Computed values

cubic YAl₃ (yttrium trialuminide) in Fm-3m / GGA-PBE / cell volume V 320.9 Å³ / number of formula units Z 4
tetragonal W₃MoO₁₂ in P4/mmm / r2SCAN meta-GGA / cell volume V 220.3 Å³ / number of formula units Z 1
cubic TiAl₃N₄ in Pm-3m / r2SCAN meta-GGA / cell volume V 69.32 Å³ / number of atoms in the cell 8 / volume per atom 8.665 Å³
monoclinic Mg₂Ge₂SbAs₂P in C2 / HSE06 hybrid DFT / cell volume V (16 atoms) 406.0 Å³ / volume per atom 25.38 Å³
rhombohedral BaLaThCu₃Sb₄ in R3m / r2SCAN+rVV10 / cell volume V (hexagonal axes) 811.2 Å³ / number of atoms in the cell 30
rhombohedral Ga₂S₃ (gallium sesquisulfide) in R-3m / PET-OMAD-S+D3(BJ) (machine-learned potential) / cell volume V (hexagonal axes) 264.1 Å³ / number of atoms in the cell 15 / volume per atom 17.60 Å³
Zn4PdO5 in P42/mmc / r2SCAN meta-GGA / cell volume V (20 atoms) 239.4 Å³ / volume per atom 11.97 Å³
orthorhombic ScNi₂Pt₂Zn in Imm2 / GGA-PBEsol / cell volume V (12 atoms) 173.0 Å³
orthorhombic NbZrTa₂Si₂ in Fmm2 / GGA-PBEsol / cell volume V (24 atoms) 396.0 Å³
tetragonal LaPtIrGe₂ in I-4m2 / BLYP (remark: doubtful: it relaxed to a cell whose proportions differ from the given one's by over 8%) / cell volume V 210.2 Å³ / number of formula units Z 2
orthorhombic In₂Ga₂Se₃S in Fmm2 / PET-OMat-S (machine-learned potential) / cell volume V 838.9 Å³ / number of formula units Z 4
Y2ZnGa5 in I4mm / r2SCAN meta-GGA / cell volume V 303.4 Å³ / number of formula units Z 2
Ti4B2C2O in P-6m2 / r2SCAN meta-GGA / cell volume V 86.22 Å³ / number of atoms in the cell 9 / volume per atom 9.580 Å³
Pb2HfTiO6 in I4/mmm / GGA-PBEsol / cell volume V 259.0 Å³ / number of atoms in the cell 20
monoclinic Ti₇B₃ in P2₁/m / r2SCAN meta-GGA / cell volume V 268.2 Å³ / number of atoms in the cell 20
orthorhombic Ca₂Pd₂Cu in Immm / r2SCAN meta-GGA / cell volume V 205.4 Å³ / number of formula units Z 2